First-principles data

## YTlFr2Cl6 (Fm-3m)
r²SCAN+rVV10 shifted to the HSE06 gap results
direct optical absorption onset E_onset at 10 μm⁻¹: 5.96 eV
α_dir(589 nm): 0.00 per μm
ideal solar conversion efficiency of a 0.5 micron thick PV cell without phonon-assisted absorption: 0.0 %

## Ti5Ge3 (P63/mcm), Pt substituting for Ti (8-fold site), on 1 of 20 sublattice sites
TM results
remark: doubtful: it includes the strain energy of another functional's geometry
substitution energy E_sub: 0.97 eV

## AsP5 (Cm), two-dimensional crystal, 2 layers thick
r²SCAN+D3(BJ) results
cleavage energy: 0.44 J/m2

## NaGaPaCl6 (P-31c)
r²SCAN+rVV10 results
conduction-band density-of-states effective mass: 15 m0
N_C (300 K): 1.5e+21 cm^-3
energy offset of the next same-spin conduction band: 0.00 eV
separation between the spin-up and spin-down conduction band minima: 0.34 eV
density of states effective mass of holes: 23 m0
hole effective density of states (Nv) at 300 K: 2.8e+21 cm^-3

## Ag4Sb (I4/m)
DFT (r2SCAN) results
hyperbolic bandwidth: 0.00 eV
absorptive part ε_2 of the interband dielectric function averaged from 800 to 2500 nm: 40

## RbCdCO3F (P-6c2)
DFT (r2SCAN) results
Fröhlich α (electrons): 3.35
stabilisation energy of the electron polaron: 146 meV
m*_pol (electron): 1.2 m0
mean polar LO phonon energy: 42 meV

## Fe2La3O10 (C2/m)
r²SCAN+U results
stiffness coefficient c46: -4.7 GPa

## V2O5P (I41/amd)
r²SCAN+U results
bulk modulus B: 175 GPa

## Al2In2Se3S (Cm)
SevenNet-0 (machine-learned potential) results
remark: doubtful: the cell and its end members may not have kept one structure
E_mix (ref. InAlS2 and InAlSe2, both C2/m): -2.144 meV per atom

## PdNa2O3 (C2/m)
DFT (r2SCAN) results
max. polar LO freq.: 599 1/cm

## Zn9Ag2Mg3 (Immm)
DFT (r2SCAN) results
formation energy per atom: -0.03 eV atom⁻¹

## Al8SbAs7 (F-43m), electrons
HSE06 + spin-orbit coupling results
max. power factor/τ (T = 300 K): 4.7 ×10¹⁰ W/(m K² s)
max. power factor/τ (T = 600 K): 18 ×10¹⁰ W/(m K² s)
max. power factor/τ (T = 900 K): 38 ×10¹⁰ W/(m K² s)

## GaYb3C (Pm-3m)
DFT (r2SCAN) results
imaginary part of the dielectric constant due to interband transitions at 3 eV: 11
imaginary part of the dielectric constant due to interband transitions at 5 eV: 4.8

## Pd3Co(111) slab (Pm-3m)
DFT (r2SCAN) results
remark: on (111), O next to Co, H to Pd
r2SCAN H2O* dissociation barrier: 0.83 eV
r2SCAN E_act for surface dissociation of H2O (gas-phase initial state): 0.25 eV
E_TS(H2O dissociation, r²SCAN): 0.254 eV

## SnPb2SrTe3S (Pm)
PET-MAD-S 1.6 (machine-learned potential) results
remark: without LO-TO splitting
ω_max(Γ): 177 1/cm

## BiInCa2As (P21/m)
r²SCAN+rVV10 results
free-carrier plasma energy without interband screening: 4.13 eV
lowest principal unscreened plasma frequency: 0.62 eV
first (lowest) plasmon energy: 12.55 eV
percentage of solar radiation absorbed by an opaque slab: 47 %
hyperbolic bandwidth: 0.63 eV

## Mn5V4Zr (P4/mmm)
DFT (r2SCAN) results
remark: may be wrong, to judge by measurements
Curie point temperature: 2760 K
mean-field estimate of the ordering temperature: 3760 K
Weiss temperature θ_W: -5970 K
magnon bandwidth W: 889 meV

## Zn4MgSSe4 (I-4m2)
DFT (r2SCAN) results
hole effective mass (harmonic mean over directions): 0.364 m0

## Cd2Ir (Fm-3m)
N12 results
minimum optical phonon frequency ω_min at the Γ point (imaginary modes negative): 140.5 1/cm

## HZO (Pc), Si substituting for Hf neighboring Si substituting for Hf, alloy in an ordered configuration
DFT (r2SCAN) results
remark: some electrons of Si_Hf–Si_Hf(-2) may be the host's own
binding energy (energy cost of separating the pair) for (Si(Hf)–Si(Hf))^{-2} from Si(Hf)^{-1} + Si(Hf)^{-1}: 0.87 eV

## strontium selenate (I41/a), -2.25% biaxial (001) strain at constant perpendicular cell length
DFT (r2SCAN) results
minimum optical phonon frequency ω_min at the Γ point (imaginary modes negative): 102.8 1/cm
ε_∞ (isotropic average): 3.013
isotropically averaged refractive index n(λ → ∞): 1.736
n_e − n_o: -0.009

## Au3Zn13 (Amm2)
DFT (r2SCAN) results
N(E_F) with SOC: 0.32 per eV per atom

## MoCaSr2O6 (C2/m)
DFT-PBEsol results
ε_s: 34.4

## L12 Fe3Pt (Pm-3m), Bi substituting for Fe, 1 in 24
DFT (r2SCAN) results
doped-site bond distance d_avg, averaged over the 12 nearest neighbours: 2.824 Å
relative variation of the volume per atom: 3.324 %